Simulation summary

Compound  Space group  Functional  Result
tetragonal Sr<sub>2</sub>Eu<sub>2</sub>Bi<sub>2</sub>O  I4/mmm, #139  r²SCAN+rVV10  α<sub>s</sub> (opaque sample) 69 %; T<sub>lum</sub> (film thickness 10 nm) 50 %; width of the hyperbolic region 0.00 eV; mean imaginary part of the interband dielectric function from 800 to 2500 nm 4.8
hexagonal BaPtSb  P-6m2, #187  r²SCAN+rVV10  α<sub>s</sub> (opaque sample) 51 %; width of the hyperbolic region 0.32 eV; mean imaginary part of the interband dielectric function from 800 to 2500 nm 10